## Ra2AuTl (Pmma)
PBEsol results
unit-cell volume: 301.1 Å³
number of atoms in the cell: 8

## tetragonal ordered Cs₀.₅Li₀.₅GaTeSe (I4̄m2, tetragonal)
r2SCAN+rVV10 results
unit-cell volume (16 atoms): 464.3 Å³

## Zr4Pd5In (P4/mmm)
PBEsol results
unit-cell volume: 180.2 Å³
number of formula units Z: 1

## beta-indium monoselenide
PBE+D3(BJ) results
unit-cell volume: 233.9 Å³
number of atoms in the cell: 8
volume per atom: 29.23 Å³

## trigonal SiGeS₄ (P3̄m1, trigonal)
r2SCAN+rVV10 results
unit-cell volume: 228.0 Å³
number of formula units Z: 2
volume per atom: 19.00 Å³

## M-type yttrium tantalate
r²SCAN results
unit-cell volume: 295.2 Å³
number of formula units Z: 4
volume per atom: 12.30 Å³

## monoclinic YSc₂Al₃N₆ (P2/m, monoclinic)
PET-MAD-S 1.6 (machine-learned potential) results
unit-cell volume (Z = 1): 131.1 Å³
volume per atom: 10.92 Å³

## ScMnCl5 (C2/c)
r²SCAN results
unit-cell volume (28 atoms): 780.0 Å³

## tetragonal Be₄ThN₄ (I422, tetragonal)
r²SCAN results
unit-cell volume: 200.5 Å³
number of atoms in the cell: 18

## tetragonal NaSnN (P4/nmm, tetragonal)
r²SCAN results
unit-cell volume: 118.0 Å³
number of formula units Z: 2
volume per atom: 19.67 Å³

## trigonal SnMo₃Se₂Te₆ (P3m1, trigonal)
BEEF-vdW results
unit-cell volume (Z = 1): 326.2 Å³

## In2Al3P5 (Imm2)
r²SCAN results
unit-cell volume: 448.7 Å³
number of formula units Z: 2
volume per atom: 22.44 Å³

## cubic TaMnIrAl (F4̄3m, cubic)
optPBE-vdW results
unit-cell volume: 230.3 Å³
number of formula units Z: 4

## orthorhombic CuSbF₄ (Cmmm, orthorhombic)
PBE results
unit-cell volume: 188.4 Å³
number of atoms in the cell: 12
volume per atom: 15.70 Å³

## tetragonal NaMg₄PAs₂ (P4/mmm, tetragonal)
LDA results
unit-cell volume (Z = 1): 178.0 Å³

## cubic AlLa (Pm3̄m, cubic)
PET-OMat-S (machine-learned potential) results
unit-cell volume (Z = 1): 54.97 Å³

## hexagonal Ta₂V₃C₂N₃ (P6̄m2, hexagonal)
r²SCAN results
unit-cell volume: 97.52 Å³
number of formula units Z: 1
volume per atom: 9.752 Å³

## monoclinic Cu2GeS3 (Cc)
HSE06 results
unit-cell volume: 447.3 Å³
number of atoms in the cell: 24
volume per atom: 18.64 Å³

## Nb3Al2 (P4/mbm)
r²SCAN results
unit-cell volume (Z = 2): 171.1 Å³

## tetragonal HfSnO₄ (P4̄m2, tetragonal)
r²SCAN results
unit-cell volume (Z = 1): 67.05 Å³
volume per atom: 11.18 Å³

## Cd5HgSTe5 (P3m1)
r²SCAN results
unit-cell volume (Z = 1): 402.9 Å³
volume per atom: 33.58 Å³

## hexagonal Ni₆Zn₂Ge (P6̄2m, hexagonal)
PET-OMat-S (machine-learned potential) results
unit-cell volume (Z = 1): 105.7 Å³

## tetragonal magnesium selenide (MgSe) (P4₂/mnm, tetragonal)
HSE06 results
unit-cell volume: 219.1 Å³
number of formula units Z: 4

## orthorhombic Sc₃InB₄ (Pmmm, orthorhombic)
OFR2 results
unit-cell volume: 102.2 Å³
number of atoms in the cell: 8
volume per atom: 12.77 Å³